- Zr2Ni2InSb (I-42d, tetragonal), hole carriers: r²SCAN with spin–orbit coupling (remark: The undoped crystal's own electrons and holes change the coefficient by 10 μV/K or more up to 10¹⁹ per cm³ at 600 K and up to 10²⁰ at 900 K, and the second set's often at heavier doping and lower temperature too. Those values, of which some even have their sign reversed, hang on the gap, and on giving electrons and holes the same relaxation time. HSE06 gives these bands a gap of 0.58 eV) peak thermoelectric power factor per relaxation time at 300 K 27 ×10¹⁰ W/(m K² s), peak thermoelectric power factor per relaxation time at 600 K 46 ×10¹⁰ W/(m K² s), peak thermoelectric power factor per relaxation time at 900 K 54 ×10¹⁰ W/(m K² s)
- Y5Nb2O12(001) surface (P-1, triclinic), alternative slab cut: DFT (r2SCAN) surface energy 1.1 J/m²
- UIr3B2 (P6/mmm, hexagonal): DFT (r2SCAN) (remark: the magnetic order is undecided) magnetic moment per atom 0.0 Bohr magnetons per atom
- Sc4TiPd5 (P4/mmm, tetragonal): DFT (r2SCAN) D(EF) 0.76 per eV per atom
- K2Cu3US5 (Cmcm): DFT (r2SCAN) K rms displacement from equilibrium along a, ⟨u_a²⟩^(1/2), at 298 K 0.132 angstrom, √⟨u_b²⟩ of K at 298 K 0.128 angstrom, root mean square atomic displacement (K, ∥ c, 298 K) 0.151 angstrom, Cu rms displacement from equilibrium along a, ⟨u_a²⟩^(1/2), at 298 K 0.112 angstrom, √⟨u_b²⟩ of Cu at 298 K 0.135 angstrom, root mean square atomic displacement (Cu, ∥ c, 298 K) 0.117 angstrom
- ThAs (Fm-3m): r²SCAN+rVV10 mean net atomic charge of Th from Bader analysis 1.83 e, mean net atomic charge of As from Bader analysis -1.83 e
- Cs2NaVF6 (C2/m, monoclinic): r²SCAN+U C11 64.2 GPa, C12 26.3 GPa, C13 24.6 GPa, C22 64.8 GPa, C23 24.5 GPa, C33 69.2 GPa
- ErCuIn (P-62m, hexagonal): DFT (r2SCAN) interband part of Im ε(ω) at a photon energy of 3 eV 13, interband part of Im ε(ω) at a photon energy of 5 eV 6.1
- LaPtBiO6 (P312, trigonal): HISS effective mass of electrons 0.80 m₀
- BaRhIn (C2/m, monoclinic): DFT (r2SCAN) volume-normalized absorption cross section of a small nanosphere in water (400–700 nm) 23 μm²/μm³, volume-normalized absorption cross section of a small nanosphere in water (700–1350 nm) 5.8 μm²/μm³
- monoclinic HfO2 (P21/c), Ca on Hf's site next to Sn on Hf's site: hybrid DFT (HSE06) (remark: some electrons of Ca_Hf–Sn_Hf(-4) may be the host's own) charge-state transition level (−2/−4) referenced to the VBM 4.92 eV, charge-state transition level (−2/−4) under the CBM 0.77 eV
- Ni2Si0.25Ge0.75O4 (Fd-3m), random alloy: hybrid DFT (HSE06) theoretical Eg 4.1 eV
- Sc2FeRuIn2 (Amm2, orthorhombic), under uniaxial strain of +1.2% in the [100] direction: SOGGA frequency of the lowest Γ-point optical mode (negative values denote imaginary frequencies) 110.3 cm-1
- amorphous Zn46Sn26Ga17In11 oxide: DFT (r2SCAN) (remark: a learned potential made the glass) static k value 13.737
- Zr2VCrAs2 (Pmc21, orthorhombic): DFT (r2SCAN) enthalpy of formation -0.9 eV/atom
- Er3CrS6 (Pnnm): DFT (r2SCAN) (remark: 4f levels left out) E_above_hull 8 meV/atom, theoretical density 6.36 g/cm3, total magnetization excluding 4f moments 3 μB per formula unit